First-principles data

With RPBE, we obtain for cubic InCu4Y (space group F-43m) a volume of the unit cell (24 atoms) of 391.3 Å³ and a volume per atom of 16.31 Å³.

Calculations on monoclinic K3Fr2Cl5 (space group C2/m) with PBEsol yield a volume of the unit cell (20 atoms) of 719.7 Å³.

Calculations on tetragonal PbHg2BeS4 (space group P-42m) with MACE-MPA-0 (machine-learned potential) yield a volume of the unit cell of 198.6 Å³ and a number of formula units Z of 1.

With r2SCAN, we obtain for orthorhombic InNbTe2O8 (space group Pca21) a volume of the unit cell of 643.7 Å³ and a number of atoms in the cell of 48.

With PET-OMAD-S (machine-learned potential), we obtain for hexagonal AlCd2 (space group P-62m) a volume of the unit cell of 180.9 Å³, a number of formula units Z of 3 and a volume per atom of 20.10 Å³.

With r2SCAN, we obtain for AcGe3 (space group R-3m) a volume of the unit cell (hexagonal axes) of 853.9 Å³ and a number of formula units Z of 9.

With r2SCAN, we obtain for tetragonal CuPtZr4 (space group I422) a volume of the unit cell of 235.6 Å³ and a number of formula units Z of 2.

With PBEsol, we obtain for tetragonal CuBaPO4 (space group I-4) a volume of the unit cell (14 atoms) of 228.9 Å³.